r²SCAN run on NaNbO2F2 (space group P21/c), (10-1) surface, ending in half a plane of F over half a plane of F and O finished: calculated E_gap at the surface = 3.60 eV
r²SCAN run on SrTaF7 (space group P21/m), (010) surface, ending in F over F and SrTaF3 finished: calculated E_gap at the surface = 6.01 eV
r²SCAN run on LaMoO4F (space group C2/m), (001) surface, ending in O over Mo finished: calculated E_gap at the surface = 4.04 eV
r²SCAN run on AgAuF4 (space group I4/mcm), (100) surface plane, terminated by 2 F over AgAu finished: calculated E_gap at the surface = 1.28 eV